Simulation summary

* CeAg2Rb3Br9 [C2/m]: r2SCAN+rVV10 volume of the conventional unit cell (Z = 2) 1013 Å³, volume per atom 33.77 Å³
* ZnTe [F-43m]: r²SCAN unit cell volume (8 atoms) 229.0 Å³
* SnGe2O6 [C2]: PBEsol unit-cell volume (Z = 2) 264.3 Å³
* Tl10Cd2Cs5 [Amm2]: r2SCAN+rVV10 unit-cell volume 1304 Å³, number of formula units Z 2, volume per atom 38.36 Å³
* IrSi3 [P63mc]: r2SCANh volume of the unit cell (Z = 2) 123.0 Å³
* LuLiTe2 [P-3m1]: AM05 unit cell volume (Z = 1) 107.4 Å³
* diamond-cubic Ge [Fd-3m]: PET-OMat-S (machine-learned potential) unit cell volume 191.9 Å³, number of atoms in the cell 8, volume per atom 23.99 Å³
* IrMg2Sb [P63/mmc]: r²SCAN cell volume 152.1 Å³, number of atoms in the cell 8